Simulation summary

PET-OMat-S (machine-learned potential) gives NbPt2 [Immm] a unit cell volume (Z = 2) of 96.97 Å³.
r²SCAN+rVV10 gives CsRbSn2Bi2 [P3m1] a conventional cell volume (6 atoms) of 248.4 Å³ and a volume per atom of 41.40 Å³.
r²SCAN+D3(BJ) predicts that OsCl2F6 [R-3] (remark: doubtful) has a volume of the conventional unit cell (hexagonal axes) of 454.2 Å³ and a number of formula units Z of 3.
r²SCAN+rVV10 predicts that beta-V2O5 [P21/m] has a volume of the conventional unit cell (Z = 2) of 156.0 Å³.
r2SCAN gives Sr2IrGa2 [C2/m] a unit cell volume of 512.6 Å³, a number of formula units Z of 4 and a volume per atom of 25.63 Å³.
PET-OMat-S (machine-learned potential) gives SrZnWO5 [C2/c] a volume of the unit cell (32 atoms) of 457.7 Å³.
r2SCAN predicts that InB [P-1] has a cell volume (Z = 36) of 1300 Å³.
r²SCAN+D3(BJ) predicts that W2Mo2Se3Te5 [Pm] has a cell volume V of 288.0 Å³, a number of atoms in the cell of 12 and a volume per atom of 24.00 Å³.
PBEsol gives CaSn2 [Fd-3m] a unit cell volume of 672.4 Å³ and a number of formula units Z of 8.
MACE-MPA-0 (machine-learned potential) gives Ca3MgMo4O16 [C2] a unit cell volume of 618.5 Å³, a number of atoms in the cell of 48 and a volume per atom of 12.88 Å³.
PBEsol gives MnFeNi2 [Imm2] a conventional cell volume (Z = 2) of 85.04 Å³.
PET-MAD-S 1.6 (machine-learned potential) predicts that W2MoN3 [R3] has a unit-cell volume (hexagonal axes, 36 atoms) of 426.5 Å³ and a volume per atom of 11.85 Å³.